When Mg3AmP3 [P6_3/mmc] is calculated with DFT-r2SCAN, the density of states at the Fermi level with spin-orbit coupling is 0.29 per eV per atom.
We ran DFT-r2SCAN on BiPd6Sc [P4/mmm] and found that its ρλ figure of merit along the worst transport axis is 31.8 ×10⁻¹⁶ Ω m².